Computed values

Calculations on Cr3FeO24P6 (P1) with r²SCAN+U yield an iron 3d occupation number per atom of 5.6, an iron 3d band centre (filled states only, Fermi level at zero) of -5.92 eV, a chromium 3d occupation number per atom of 3.9, a chromium 3d band centre (filled states only, Fermi level at zero) of -3.83 eV, a phosphorus 3p occupation number per atom of 1.0 and a phosphorus 3p band centre (filled states only, Fermi level at zero) of -5.39 eV.